DFT (PBEsol) gives NiC2O4 (P21/c) a total spin moment of 0.00 μB per formula unit.

DFT (r2SCAN) gives KNa2Zn3P3 (P63/mmc) a total magnetic moment of 0.00 μB per formula unit.

hybrid DFT (HSE06) gives Fe$_3$Cu$_3$Co$_2$ (No. 6) (remark: another spin order may be lower) a total spin moment per formula unit of 12.83 μB.

DFT (r2SCAN) gives Y$_3$Sb$_5$O$_{12}$ (No. 217) a net magnetic moment of 0.00 μB per formula unit.

DFT-LDA predicts that Co$_4$GePb (No. 187) (remark: another spin order may be lower) has a total magnetic moment of 2.70 μB per formula unit.

r2SCAN+U predicts that ZnFeP2O7 (P-1) has a magnetic moment of 0.00 μB/formula unit.

vdW-DF-cx predicts that TmOBr (No. 166) (remark: 4f moments left out) has a net magnetic moment of 0.00 μB/formula unit.

r2SCAN+rVV10 predicts that TiBeRbSe$_3$ (No. 11) has a net moment of 1.00 μB/formula unit.

DFT (r2SCAN) predicts that Mn$_2$Yb (No. 40) has a total spin moment of 0.00 μB per formula unit.

DFT (r2SCAN) gives AlFeCo$_2$ (No. 216) a magnetic moment per formula unit of 5.01 μB.

WC gives IrMn$_2$Ge (No. 123) (remark: doubtful: the result may owe much to the strain of another method's geometry; other calculations of this phase find no net moment) a magnetic moment of 5.48 μB/formula unit.

DFT (PBE) predicts that antifluorite sodium sulfide (No. 225) has a magnetic moment of 0.00 μB per formula unit.